First-principles data

* tetragonal CrCu3Au12 (space group P4/mmm, tetragonal): DFT-r2SCAN formation enthalpy -0.03 eV/atom
* monoclinic aluminium tribromide (AlBr3) (space group P21/c, monoclinic): HSE06+D3 formation enthalpy -1.18 eV/atom [measured: formation enthalpy -1.366 eV/atom (monoclinic, 298 K)]
* orthorhombic Sr2ScGeS5 (space group Cmc21, orthorhombic): DFT-r2SCAN formation enthalpy -1.78 eV/atom
* rhombohedral Ba3Cd3SbAs2H3 (space group R3, rhombohedral): DFT-PBEsol formation enthalpy -0.67 eV/atom
* monoclinic Ca5Si2N6 (space group C2/m, monoclinic): DFT-PBEsol formation enthalpy -1.27 eV/atom
* rhombohedral Sc3In3ZrSe8 (space group R-3m, rhombohedral): DFT-r2SCAN formation enthalpy -1.42 eV/atom
* Ba2AlBiAs (space group P21/m): r²SCAN+rVV10 formation enthalpy -0.96 eV/atom
* rhombohedral In2Al2As3Sb (space group R3m, rhombohedral): r²SCAN+SOC (remark: doubtful: it includes the strain energy of another functional's geometry) formation enthalpy -0.40 eV/atom
* monoclinic Sc2InAlN4 (space group P2/m, monoclinic): PET-OMAD-S (machine-learned potential) formation enthalpy -1.25 eV/atom
* AlB12H12 (space group P-1): r²SCAN+rVV10 formation enthalpy -0.13 eV/atom
* tetragonal ZrSiS4 (space group I41/a, tetragonal): DFT (LDA) (remark: doubtful: it includes the strain energy of another functional's geometry) formation enthalpy -1.20 eV/atom
* CuAl5 (space group P4/mmm): SCAN (remark: doubtful: it includes the strain energy of another functional's geometry) formation enthalpy -0.09 eV/atom
* trigonal In2AlP2N (space group P3m1, trigonal): PET-MAD-S 1.6 (machine-learned potential) formation enthalpy -0.19 eV/atom
* monoclinic Cs3SbCl2F6 (space group C2/m, monoclinic): DFT-r2SCAN formation enthalpy -2.56 eV/atom
* SrMg8Cd7O16 (space group P-1): r²SCANh formation enthalpy -2.15 eV/atom
* zinc blende beryllium monosulfide (space group F-43m, cubic): HSE06+D3 formation enthalpy -1.22 eV/atom [measured: formation enthalpy -56 kcal/mol (zincblende, 298.15 K, solution calorimetry)]
* hexagonal Mg3Al4Ge2 (space group P-62m, hexagonal): DFT-r2SCAN formation enthalpy -0.07 eV/atom
* rhombohedral LiLaO2 (space group R-3m, rhombohedral): RPA@r²SCAN (remark: doubtful: it includes the strain energy of another functional's geometry) formation enthalpy -2.78 eV/atom
* Sn2(PO4)2(SO4) (space group Cc): DFT-r2SCAN formation enthalpy -1.95 eV/atom
* orthorhombic Mg2Ag4Zn (space group Cmmm, orthorhombic): DFT-r2SCAN formation enthalpy -0.05 eV/atom
* orthorhombic Sr2AgP (space group Cmcm, orthorhombic): r²SCAN+rVV10 formation enthalpy -0.74 eV/atom
* Sr2YAgCu2O7 (space group Ima2): r²SCAN+U formation enthalpy -2.00 eV/atom
* trigonal LiCr(TeO3)2 (space group P3, trigonal): r²SCAN+U formation enthalpy -1.66 eV/atom
* MnGeF4 (space group Pmn21): r²SCAN+U formation enthalpy -2.51 eV/atom